According to r2SCAN+DMFT at 600 K with a fixed double counting, paramagnetic, with an assumed rate for phonons, ScMnPd₂Sb₂ [P-4m2, No. 115] (double counting: fixed, bands: r2scan, kelvin: 600) has a ρ(T = 600 K) calculated within DMFT of 157 micro-ohm cm and a S (DMFT, 600 K) of 10 μV/K.

At the DFT (r2SCAN) level, the (11-20) surface plane of Ti₄SnPN₂ [P-6m2, No. 187] (film 4.7 angstroms in thickness) shows a surface energy γ of 1.8 J/m².